First-principles data

Formula & Symmetry & Functional & Nearest-neighbour Ba–Rh distance [Å] & Nearest-neighbour Ba–Au distance [Å] & Nearest-neighbour Ba–Ag distance [Å] \\
\hline
Ba6RhAgAu & P-31c & r2SCAN & 3.07 & 3.27 & 3.43 \\